Computed values

r²SCAN+rVV10 predicts that Ce₇N₈Te₂ (space group #12) has a unit-cell volume (34 atoms) of 642.9 Å³. DFT-r2SCAN predicts that Ra₂Pt₃O₈ (space group #12) has a volume of the conventional unit cell of 415.2 Å³ and a number of formula units Z of 2. DFT-r2SCAN gives LuNb3O6 (space group R-3) a unit cell volume (hexagonal axes) of 864.6 Å³ and a number of atoms in the cell of 60. DFT-PBEsol gives Hf₅Ga₃ (space group #193) a unit-cell volume of 307.3 Å³ and a number of atoms in the cell of 16. MACE-MPA-0 (machine-learned potential) gives HfIn₂Pt₂ (space group #12) a conventional cell volume (10 atoms) of 205.4 Å³. DFT (LDA) predicts that orthorhombic perovskite MgTiO3 (space group Pnma) has a unit-cell volume of 191.0 Å³, a number of atoms in the cell of 20 and a volume per atom of 9.548 Å³. DFT-PBEsol predicts that Co₂AlSi₂ (space group #164) has a unit cell volume (Z = 1) of 60.20 Å³ and a volume per atom of 12.04 Å³. PET-OMat-S (machine-learned potential) gives HfGeSi₄N₈ (space group #6) a unit-cell volume of 167.6 Å³, a number of atoms in the cell of 14 and a volume per atom of 11.97 Å³. DFT-r2SCAN gives Y₃Pd₂Au (space group #123) a conventional cell volume of 131.8 Å³ and a number of atoms in the cell of 6. DFT-PBE predicts that SrMnSi (space group #129) has a unit cell volume of 145.4 Å³ and a number of atoms in the cell of 6. r²SCANh gives Cs₂HfGe₃O₉ (space group #19) a unit cell volume (60 atoms) of 1130 Å³. DFT-r2SCAN predicts that SnSi2O6 (space group C2) has a unit cell volume of 252.3 Å³, a number of atoms in the cell of 18 and a volume per atom of 14.02 Å³.